CdCoInNi [F-43m] / OFR2 (remark: not the ground state) / formation energy per atom: 0.09 eV per atom
t-hafnium oxide / r2SCAN meta-GGA / ion-clamped dielectric constant (r²SCAN): 4.73 [experiment: HfO2 (phase not stated): electronic permittivity 4 (refractive index squared)]
S6TiZr2 [P-31c] / r2SCAN+rVV10 / reciprocal of the direction-averaged inverse hole effective mass: 0.698 m0 / energy measured from that of the P-31m ordering with an unlike-pair fraction of 67%: -0.317 meV/atom
RhSn2 contact to diamond(110) / r2SCAN meta-GGA / areal energy density of the interface: 4.18 J/m^2
Cu7Zn3 [C2/m] / r2SCAN meta-GGA / Drude plasma energy ħΩ_p: 8.79 eV / rms electron group velocity at E_F: 11.4 ×10⁵ m/s / interconnect figure of merit ρλ: 7.40 ×10⁻¹⁶ Ω m² / minimum plasma frequency: 8.61 eV / ħω_p (max): 8.97 eV / ρλ product along the best axis: 7.20 ×10⁻¹⁶ Ω m²
Cu4IrNi [P4/mmm] / DFT (PBEsol) (remark: without LO-TO splitting) / highest-frequency Γ mode without LO–TO splitting: 274 1/cm
N6Pa3Sc [Cmc2_1] / r2SCAN meta-GGA / E_hull: 45 meV/atom / cohesive energy of the solid: 7.12 eV per atom / mass per unit volume: 9.59 g/cm^3 / ΔE_f with SOC: -1.952 eV per atom
LaN4NaZr2 [R-3m] / HSE06 hybrid DFT / calculated minimum direct band gap: 2.41 eV / mass per unit volume: 5.90 g/cm^3 / decomposition energy ΔE_d (compound minus competing phases): 79 meV/atom